VPt (P4/mmm)
functional: PET-OMAD-S (machine-learned potential)
lowest optical phonon at the zone centre (negative if imaginary): 176.1 cm⁻¹
mean linear thermal expansion coefficient at 300 K: 7.991 10⁻⁶/K
thermal expansion coefficient across the c axis at 300 K: 7.181 10⁻⁶/K
thermal expansion coefficient along the c axis at 300 K: 9.612 10⁻⁶/K
mean Grüneisen parameter at 300 K: 2.166
heat capacity at constant pressure at 300 K: 47.32 J/(mol K)

orthorhombic MgS (magnesium sulfide) (Pmmn)
functional: PBEsol
lowest optical phonon at the zone centre (negative if imaginary): 54.70 cm⁻¹
mean linear thermal expansion coefficient at 300 K: 2.745 10⁻⁶/K
mean Grüneisen parameter at 300 K: 0.218
heat capacity at constant pressure at 300 K: 43.96 J/(mol K)
entropy at 298.15 K: 53.72 J/(mol K)
measured: MgS (Fm-3m): heat capacity 45.6 J/(mol K) (298 K), standard entropy 50.33 J/(mol K) (298.15 K); MgS (cubic, Fm-3m): linear thermal expansion coefficient 14.6 10⁻⁶/K

tetragonal NbNi2Ta (P4/mmm)
functional: PET-OMAD-S (machine-learned potential)
lowest optical phonon at the zone centre (negative if imaginary): 115.8 cm⁻¹
mean linear thermal expansion coefficient at 300 K: 11.14 10⁻⁶/K
mean Grüneisen parameter at 300 K: 2.341
heat capacity at constant pressure at 300 K: 97.08 J/(mol K)
entropy at 298.15 K: 136.28 J/(mol K)

tetragonal AlMoNi2 (P4/mmm)
functional: r²SCAN
lowest optical phonon at the zone centre (negative if imaginary): 160.5 cm⁻¹
mean linear thermal expansion coefficient at 300 K: 9.839 10⁻⁶/K
mean Grüneisen parameter at 300 K: 2.018
heat capacity at constant pressure at 300 K: 94.28 J/(mol K)
entropy at 298.15 K: 111.92 J/(mol K)

CrB-type CaSi (Cmcm)
functional: PBEsol
lowest optical phonon at the zone centre (negative if imaginary): 151.4 cm⁻¹
mean linear thermal expansion coefficient at 300 K: 12.77 10⁻⁶/K
mean Grüneisen parameter at 300 K: 1.303
heat capacity at constant pressure at 300 K: 46.92 J/(mol K)
entropy at 298.15 K: 56.14 J/(mol K)
measured: heat capacity 46.42 J/(mol K) (orthorhombic, 298.15 K), standard entropy 45.19 J/(mol K) (orthorhombic, 298.15 K)

trigonal SSe2Sr3 (P-3m1)
functional: r²SCAN
lowest optical phonon at the zone centre (negative if imaginary): 79.78 cm⁻¹
mean linear thermal expansion coefficient at 300 K: 13.56 10⁻⁶/K
thermal expansion coefficient across the c axis at 300 K: 13.59 10⁻⁶/K
thermal expansion coefficient along the c axis at 300 K: 13.52 10⁻⁶/K
mean Grüneisen parameter at 300 K: 1.431
heat capacity at constant pressure at 300 K: 146.88 J/(mol K)

stannite-type copper zinc silicon selenide (Cu2ZnSiSe4)
functional: PET-OMAD-S (machine-learned potential)
lowest optical phonon at the zone centre (negative if imaginary): 64.31 cm⁻¹
mean linear thermal expansion coefficient at 300 K: 7.510 10⁻⁶/K
mean Grüneisen parameter at 300 K: 0.861
heat capacity at constant pressure at 300 K: 186.72 J/(mol K)
entropy at 298.15 K: 279.36 J/(mol K)

orthorhombic AuTa3 (Cmmm)
functional: PBEsol
lowest optical phonon at the zone centre (negative if imaginary): 42.38 cm⁻¹
mean linear thermal expansion coefficient at 300 K: 7.548 10⁻⁶/K
mean Grüneisen parameter at 300 K: 2.022
heat capacity at constant pressure at 300 K: 100.12 J/(mol K)
entropy at 298.15 K: 160.64 J/(mol K)

monoclinic BeCd2STe2 (Cm)
functional: PBEsol
lowest optical phonon at the zone centre (negative if imaginary): 45.52 cm⁻¹
mean linear thermal expansion coefficient at 300 K: 6.331 10⁻⁶/K
mean Grüneisen parameter at 300 K: 0.699
heat capacity at constant pressure at 300 K: 137.22 J/(mol K)
entropy at 298.15 K: 222.90 J/(mol K)

cubic Hf3NTa (Pm-3m)
functional: LDA
lowest optical phonon at the zone centre (negative if imaginary): 121.3 cm⁻¹
mean linear thermal expansion coefficient at 300 K: 5.302 10⁻⁶/K
mean Grüneisen parameter at 300 K: 1.366
heat capacity at constant pressure at 300 K: 112.80 J/(mol K)
entropy at 298.15 K: 169.15 J/(mol K)

orthorhombic Ge3O8Ti (Pmmm)
functional: PBEsol
lowest optical phonon at the zone centre (negative if imaginary): 114.5 cm⁻¹
mean linear thermal expansion coefficient at 300 K: 5.663 10⁻⁶/K
mean Grüneisen parameter at 300 K: 1.233
heat capacity at constant pressure at 300 K: 214.1 J/(mol K)
entropy at 298.15 K: 179.4 J/(mol K)

CuAu-ordered AsGa2Sb
functional: PET-OMAD-S (machine-learned potential)
lowest optical phonon at the zone centre (negative if imaginary): 66.20 cm⁻¹
mean linear thermal expansion coefficient at 300 K: 8.289 10⁻⁶/K
thermal expansion coefficient across the c axis at 300 K: 7.214 10⁻⁶/K
thermal expansion coefficient along the c axis at 300 K: 10.44 10⁻⁶/K
mean Grüneisen parameter at 300 K: 0.869
heat capacity at constant pressure at 300 K: 95.04 J/(mol K)

orthorhombic InN3Sc2 (Immm)
functional: PBEsol
lowest optical phonon at the zone centre (negative if imaginary): 135.2 cm⁻¹
mean linear thermal expansion coefficient at 300 K: 8.791 10⁻⁶/K
mean Grüneisen parameter at 300 K: 1.875
heat capacity at constant pressure at 300 K: 120.48 J/(mol K)
entropy at 298.15 K: 113.04 J/(mol K)

2H-gold (Au)
functional: PBEsol
lowest optical phonon at the zone centre (negative if imaginary): 39.68 cm⁻¹
mean linear thermal expansion coefficient at 300 K: 14.84 10⁻⁶/K
mean Grüneisen parameter at 300 K: 3.193
heat capacity at constant pressure at 300 K: 25.78 J/(mol K)
entropy at 298.15 K: 48.24 J/(mol K)
measured: Au (Fm-3m): linear thermal expansion coefficient 14 10⁻⁶/K (bonding wire), Grüneisen parameter 2.97, heat capacity 25.4 J/(mol K) (bulk), standard entropy 47.39 J/(mol K) (298 K)

cubic SnTa (P213)
functional: r²SCAN
lowest optical phonon at the zone centre (negative if imaginary): 72.47 cm⁻¹
mean linear thermal expansion coefficient at 300 K: 8.496 10⁻⁶/K
mean Grüneisen parameter at 300 K: 1.969
heat capacity at constant pressure at 300 K: 49.22 J/(mol K)
entropy at 298.15 K: 77.34 J/(mol K)

cubic Cu4InY (F-43m)
functional: r²SCAN
lowest optical phonon at the zone centre (negative if imaginary): 112.4 cm⁻¹
mean linear thermal expansion coefficient at 300 K: 14.42 10⁻⁶/K
mean Grüneisen parameter at 300 K: 1.937
heat capacity at constant pressure at 300 K: 146.88 J/(mol K)
entropy at 298.15 K: 214.86 J/(mol K)

tetragonal Al2S2Te (I41md)
functional: PET-OMAD-S (machine-learned potential)
lowest optical phonon at the zone centre (negative if imaginary): 64.49 cm⁻¹
mean linear thermal expansion coefficient at 300 K: 2.419 10⁻⁶/K
mean Grüneisen parameter at 300 K: 0.140
heat capacity at constant pressure at 300 K: 108.65 J/(mol K)
entropy at 298.15 K: 145.95 J/(mol K)

orthorhombic SiO2 (silica) (Ama2)
functional: PET-OMAD-S (machine-learned potential)
lowest optical phonon at the zone centre (negative if imaginary): 32.19 cm⁻¹
mean linear thermal expansion coefficient at 300 K: 20.51 10⁻⁶/K
mean Grüneisen parameter at 300 K: 0.864
heat capacity at constant pressure at 300 K: 46.44 J/(mol K)
entropy at 298.15 K: 48.03 J/(mol K)
measured: SiO2 (alpha quartz, P3121): standard entropy 41.84 J/(mol K); SiO2 (amorphous, fused quartz fiber): linear thermal expansion coefficient 0.5 10⁻⁶/K; SiO2 (low quartz (α), P3121): heat capacity 44.39 J/(mol K) (298 K); SiO2 (α): Grüneisen parameter 0.7

NaAlGe (F-43m)
functional: PET-OMAD-S (machine-learned potential)
lowest optical phonon at the zone centre (negative if imaginary): 236.2 cm⁻¹
mean linear thermal expansion coefficient at 300 K: 20.58 10⁻⁶/K
mean Grüneisen parameter at 300 K: 1.733
heat capacity at constant pressure at 300 K: 71.61 J/(mol K)
entropy at 298.15 K: 91.80 J/(mol K)

rhombohedral AlInO3 (R-3)
functional: PBEsol
lowest optical phonon at the zone centre (negative if imaginary): 143.2 cm⁻¹
mean electronic relative permittivity: 4.131
mean linear thermal expansion coefficient at 300 K: 6.189 10⁻⁶/K
mean Grüneisen parameter at 300 K: 1.276
heat capacity at constant pressure at 300 K: 92.20 J/(mol K)
entropy at 298.15 K: 79.95 J/(mol K)

orthorhombic InNbO4 (indium niobate) (Cmcm)
functional: r²SCAN
lowest optical phonon at the zone centre (negative if imaginary): 111.4 cm⁻¹
mean linear thermal expansion coefficient at 300 K: 4.739 10⁻⁶/K
mean Grüneisen parameter at 300 K: 0.461
heat capacity at constant pressure at 300 K: 114.06 J/(mol K)
entropy at 298.15 K: 123.54 J/(mol K)

orthorhombic Hf2O8SiSn (Cmmm)
functional: r²SCAN
lowest optical phonon at the zone centre (negative if imaginary): 83.96 cm⁻¹
mean linear thermal expansion coefficient at 300 K: 3.436 10⁻⁶/K
mean Grüneisen parameter at 300 K: 0.917
heat capacity at constant pressure at 300 K: 216.6 J/(mol K)
entropy at 298.15 K: 197.4 J/(mol K)

cubic HK3Te (Pm-3m)
functional: PBEsol
lowest optical phonon at the zone centre (negative if imaginary): 69.36 cm⁻¹
mean linear thermal expansion coefficient at 300 K: 41.39 10⁻⁶/K
mean Grüneisen parameter at 300 K: 1.738
heat capacity at constant pressure at 300 K: 114.95 J/(mol K)
entropy at 298.15 K: 198.85 J/(mol K)

trigonal Cd2O3Sr (P-3m1)
functional: r²SCAN
lowest optical phonon at the zone centre (negative if imaginary): 89.90 cm⁻¹
mean linear thermal expansion coefficient at 300 K: 12.41 10⁻⁶/K
thermal expansion coefficient across the c axis at 300 K: 11.40 10⁻⁶/K
thermal expansion coefficient along the c axis at 300 K: 14.44 10⁻⁶/K
mean Grüneisen parameter at 300 K: 1.827
heat capacity at constant pressure at 300 K: 135.42 J/(mol K)

tetragonal AuInPd2 (P4/mmm)
functional: r²SCAN
lowest optical phonon at the zone centre (negative if imaginary): 95.66 cm⁻¹
mean linear thermal expansion coefficient at 300 K: 13.80 10⁻⁶/K
mean Grüneisen parameter at 300 K: 2.658
heat capacity at constant pressure at 300 K: 100.68 J/(mol K)
entropy at 298.15 K: 165.32 J/(mol K)

cubic In2LiPt (Fm-3m)
functional: PBEsol
lowest optical phonon at the zone centre (negative if imaginary): 112.9 cm⁻¹
mean linear thermal expansion coefficient at 300 K: 16.21 10⁻⁶/K
mean Grüneisen parameter at 300 K: 2.125
heat capacity at constant pressure at 300 K: 97.48 J/(mol K)
entropy at 298.15 K: 154.12 J/(mol K)

orthorhombic Ir2Ru (Immm)
functional: PBEsol
lowest optical phonon at the zone centre (negative if imaginary): 132.2 cm⁻¹
mean linear thermal expansion coefficient at 300 K: 6.211 10⁻⁶/K
mean Grüneisen parameter at 300 K: 2.420
heat capacity at constant pressure at 300 K: 73.74 J/(mol K)
entropy at 298.15 K: 98.40 J/(mol K)

tetragonal As2Ga5P3 (I-4m2)
functional: PET-OMAD-S (machine-learned potential)
lowest optical phonon at the zone centre (negative if imaginary): 61.37 cm⁻¹
mean linear thermal expansion coefficient at 300 K: 4.021 10⁻⁶/K
mean Grüneisen parameter at 300 K: 0.493
heat capacity at constant pressure at 300 K: 225.7 J/(mol K)
entropy at 298.15 K: 304.7 J/(mol K)

tetragonal Ba2CaWO6 (barium calcium tungstate) (I4/m)
functional: r²SCAN
lowest optical phonon at the zone centre (negative if imaginary): 35.77 cm⁻¹
mean linear thermal expansion coefficient at 300 K: 9.837 10⁻⁶/K
thermal expansion coefficient across the c axis at 300 K: 15.62 10⁻⁶/K
mean Grüneisen parameter at 300 K: 1.613
heat capacity at constant pressure at 300 K: 206.3 J/(mol K)
entropy at 298.15 K: 251.9 J/(mol K)

MoPt2-type CrNi2 (Immm)
functional: PBEsol
lowest optical phonon at the zone centre (negative if imaginary): 191.6 cm⁻¹
mean linear thermal expansion coefficient at 300 K: 10.03 10⁻⁶/K
mean Grüneisen parameter at 300 K: 2.118
heat capacity at constant pressure at 300 K: 70.98 J/(mol K)
entropy at 298.15 K: 78.09 J/(mol K)

orthorhombic Al2InSb3 (Pmn21)
functional: r²SCAN
lowest optical phonon at the zone centre (negative if imaginary): 38.41 cm⁻¹
mean linear thermal expansion coefficient at 300 K: 4.602 10⁻⁶/K
mean Grüneisen parameter at 300 K: 0.577
heat capacity at constant pressure at 300 K: 139.68 J/(mol K)
entropy at 298.15 K: 217.98 J/(mol K)

C11b PdTi2
functional: PBEsol
lowest optical phonon at the zone centre (negative if imaginary): 158.1 cm⁻¹
mean linear thermal expansion coefficient at 300 K: 9.558 10⁻⁶/K
mean Grüneisen parameter at 300 K: 1.762
heat capacity at constant pressure at 300 K: 71.88 J/(mol K)
entropy at 298.15 K: 94.86 J/(mol K)